[r²SCAN] Y₂Mn₂Co₁₅ (R3̄m, No. 166): density of states at the Fermi level = 0.58 per eV per atom
[r²SCAN] Ca₃GaAl₃ (C2/m, No. 12): density of states at the Fermi level = 0.52 per eV per atom
[r²SCAN] ordered In₀.₈Ga₀.₂ (P4/nbm, No. 125): density of states at the Fermi level = 0.49 per eV per atom
[r²SCAN] LaAgSn (P-6m2): density of states at the Fermi level = 0.71 per eV per atom
[r²SCAN] Ba₈IrAu₂ (C2/m, No. 12): density of states at the Fermi level = 0.63 per eV per atom
[r²SCAN] Nb₅PdPt₄ (P4/mmm, No. 123): density of states at the Fermi level = 0.60 per eV per atom
[r²SCAN] Ba₄HfNb₉O₁₈ (P4/mmm, No. 123): density of states at the Fermi level = 0.14 per eV per atom
[r²SCAN] ScAu5 (C2/m): density of states at the Fermi level = 0.38 per eV per atom
[r²SCAN] Mn2ZnN (Cmcm): density of states at the Fermi level = 0.22 per eV per atom
[r²SCAN] LiLaSn₂ (Cmcm, No. 63): density of states at the Fermi level = 0.26 per eV per atom
[r²SCAN] ordered AgIn₁.₅Ga₄.₅ (Immm, No. 71): density of states at the Fermi level = 0.33 per eV per atom
[r²SCAN] PdSbTe (P213): density of states at the Fermi level = 0.44 per eV per atom
[r²SCAN] SrMgPdGa₂ (Imm2, No. 44): density of states at the Fermi level = 0.51 per eV per atom
[r²SCAN] Sc5P2 (P-1): density of states at the Fermi level = 0.72 per eV per atom
[r2SCAN+U] Na5W14O44 (P-1): density of states at the Fermi level = 0.047 per eV per atom
[r²SCAN] Y₂Os₂Ge₂B (C2/m, No. 12): density of states at the Fermi level = 0.35 per eV per atom
[r²SCAN] Y₃ScAu₄ (P4/mmm, No. 123): density of states at the Fermi level = 0.56 per eV per atom
[r²SCAN] Ag9InAl2 (P4/mmm): density of states at the Fermi level = 0.30 per eV per atom
[r²SCAN] Y₃CoIn₃Si₂ (P6̄2m, No. 189): density of states at the Fermi level = 0.22 per eV per atom
[r²SCAN] RhAu₃Sn₆ (P2₁/c, No. 14): density of states at the Fermi level = 0.38 per eV per atom
[r2SCAN+rVV10] BaIn3Bi3 (R-3): density of states at the Fermi level = 0.27 per eV per atom
[r²SCAN] Pd₆Ga₂As (P6̄2m, No. 189): density of states at the Fermi level = 0.35 per eV per atom
[r2SCAN+U] Ni2Co3O8 (P-1): density of states at the Fermi level = 0.074 per eV per atom
[r2SCAN+rVV10] Ag₂GaSe₃ (Cc, No. 9): density of states at the Fermi level = 0.57 per eV per atom
[r²SCAN] Ba₂IrO₄ (I4/mmm, No. 139): density of states at the Fermi level = 0.38 per eV per atom
[r2SCAN+rVV10] La₈Sb₃AsTe₄ (R3̄m, No. 166): density of states at the Fermi level = 0.42 per eV per atom
[r2SCAN+rVV10] FeNb2S4 (P-3m1): density of states at the Fermi level = 0.32 per eV per atom
[r²SCAN] Pd₃Ag₂ (R3̄m, No. 166): density of states at the Fermi level = 0.72 per eV per atom
[r²SCAN] Ca₃ScHf₂P₆ (C2/m, No. 12): density of states at the Fermi level = 0.21 per eV per atom
[r²SCAN] SrNiAuSn2 (P4/nmm): density of states at the Fermi level = 0.42 per eV per atom
[r2SCAN+rVV10] Hf3VSe8 (R-3m): density of states at the Fermi level = 0.26 per eV per atom
[r²SCAN] Ti₈Si (I4/mmm, No. 139): density of states at the Fermi level = 1.28 per eV per atom